Computed values

| formula | space group | theory | remark | magnetic moment [μB per formula unit] |
|---|---|---|---|---|
| SiO2 | P-62c | r2SCAN meta-GGA | - | 0.00 |
| NiMnThGe2 | I-4m2, tetragonal | DFT (PBE) | - | 3.51 |
| V3Mn5 | Cmmm, orthorhombic | r2SCAN meta-GGA | doubtful | 8.03 |
| Pt6Fe3ScZr2 | C2/m, monoclinic | r2SCAN meta-GGA | another spin order may be lower | 6.89 |
| LiMnSi2O6 | C2/c | r2SCAN meta-GGA | - | 0.00 |
| CaB4O7 | Pmn21, orthorhombic | HSE06 hybrid DFT | - | 0.00 |
| Co2MnK2O4 | Cc, monoclinic | PBE+U | - | 0.00 |
| Mn2Fe3 | C2/m | r2SCAN meta-GGA | doubtful: the run may have ended in a false, metastable or unconverged electronic or spin state; another spin order may be lower | 8.86 |
| K2Mo2O7 | P-1 | r2SCAN meta-GGA | - | 0.00 |
| LuGdSiO5 | P21/c, monoclinic | r2SCAN meta-GGA | the magnetic order is undecided | 0.00 |
| ThHfSb | I4/mmm | r2SCAN+rVV10 | - | 0.00 |
| Ti12Zr3Pb16TeO48 | I4mm, tetragonal | r2SCANh | - | 0.00 |
| PdCoSr3O5 | C2/c, monoclinic | r2SCAN+U | - | 0.00 |
| ReCdSr2O6 | Fm-3m, cubic | DFT (PBE) | another spin order may be lower | 1.0 |
| MoVO5 | P1, triclinic | r2SCAN+U+rVV10 | - | 1.00 |
| YTiBr6 | R3 | r2SCAN meta-GGA | another spin order may be lower | 1.00 |
| Al4CoRh3 | P4/mmm, tetragonal | HSE06 hybrid DFT | - | 1.02 |
| BiAg16B15O32 | P1, triclinic | r2SCANh | - | 0.00 |
| PtTa3B4 | P-6m2, hexagonal | DFT (PBE) | - | 0.00 |
| Mo2Tc3Ga3Ge7 | I4mm | r2SCAN meta-GGA | - | 0.00 |
| AuLi2Te2 | P-3m1, trigonal | r2SCAN+rVV10 | the magnetic order is undecided | 0.76 |
| Pt5S2Br6 | Immm, orthorhombic | r2SCAN+rVV10 | - | 0.00 |
| Zn3NiTi2 | P6/mmm, hexagonal | r2SCAN meta-GGA | - | 0.65 |
| CaLi4Sb2 | P63/mmc, hexagonal | r2SCAN meta-GGA | - | 0.00 |
| MgCuO2 | C2/m, monoclinic | r2SCAN meta-GGA | - | 0.00 |
| L10 CoNi | - | DFT (PBEsol) | - | 2.28 |
| Hf3N4 | Cmcm | r2SCAN meta-GGA | - | 0.00 |
| MnF3 | Pm-3m, cubic | r2SCAN+U | - | 4.0 |
| Mn2Cd3O5 | P-1, triclinic | r2SCAN meta-GGA | - | 0.00 |
| GdLiSiS4 | I-4, tetragonal | r2SCAN meta-GGA | - | 0.00 |
| double perovskite YBa2SbO6 | - | HSE06 hybrid DFT | - | 0.00 |
| PuAc2Rb3Se6 | C2/m, monoclinic | r2SCAN+rVV10 | - | 5.00 |